Calculated properties

LuScO2 in R-3m by r²SCAN+rVV10 → volume of the unit cell (hexagonal axes, 12 atoms) 188.7 Å³
marcasite-type OsP2 in Pnnm by PBEsol → volume of the unit cell 87.58 Å³, number of atoms in the cell 6, volume per atom 14.60 Å³
LiSrSb in Pnma by optB86b-vdW → volume of the unit cell (12 atoms) 322.9 Å³
NaTaWO6 in Imma by r2SCAN → volume of the unit cell (Z = 4) 553.0 Å³
ThCr2Si2-type LaCo2Si2 by r2SCAN → volume of the unit cell 162.3 Å³, number of formula units Z 2
Tl2AlF5 in I4mm by vdW-DF3-opt1 → volume of the unit cell 296.8 Å³, number of formula units Z 2, volume per atom 18.55 Å³
Li2SiSe2S in Cc by SevenNet-l3i5 (machine-learned potential) → volume of the unit cell (Z = 4) 538.3 Å³, volume per atom 22.43 Å³
TbOCl in R-3m by r²SCAN+rVV10 → volume of the unit cell (hexagonal axes) 348.8 Å³, number of formula units Z 6, volume per atom 19.38 Å³
Y2Te5O13 in P-1 by r²SCAN+rVV10 → volume of the unit cell (40 atoms) 603.2 Å³
Ba3Au(PF6)8 in Fmm2 by r2SCAN → volume of the unit cell (Z = 4) 3502 Å³
GaAlP2 in P-4m2 by LDA → volume of the unit cell 79.29 Å³, number of atoms in the cell 4
Ti3Ru2CoAl3 in P-62m by MACE-MPA-0 (machine-learned potential) → volume of the unit cell 131.2 Å³, number of atoms in the cell 9
3R beta-CuCNS in R3m by PET-OMAD-S (machine-learned potential) → volume of the unit cell (hexagonal axes) 199.1 Å³, number of formula units Z 3
Y2MgNi2 in P4/mbm by r2SCAN → volume of the unit cell 202.0 Å³, number of formula units Z 2
LaAlTe3 in I-4m2 by PBE → volume of the unit cell (10 atoms) 375.7 Å³, volume per atom 37.57 Å³
N in P42/mnm by CHGNet 0.3.0+D3(BJ) (machine-learned potential) → volume of the unit cell (4 atoms) 80.31 Å³
GaAlN2 in R3m by r2SCAN → volume of the unit cell (hexagonal axes) 131.0 Å³, number of formula units Z 3
Mg7HgZn8Si16As32 in I-4 by r²SCANh → volume of the unit cell 2865 Å³, number of formula units Z 2, volume per atom 22.38 Å³
In6N5As in P31m by N12 → volume of the unit cell (12 atoms) 204.1 Å³
LaRhSn2 in Cmcm by PET-OMat-S (machine-learned potential) → volume of the unit cell (16 atoms) 404.7 Å³
AuBiW2O8 in P-1 by HSE06 → volume of the unit cell 168.5 Å³, number of formula units Z 1, volume per atom 14.04 Å³
K3Zn2F7 in I4/mmm by r2SCAN → volume of the unit cell (Z = 2) 346.6 Å³
LuSc5Se4P4 in P-1 by PBEsol → volume of the unit cell (14 atoms) 302.9 Å³
ZrHfO4 in Pc by r2SCAN → volume of the unit cell 139.2 Å³, number of atoms in the cell 12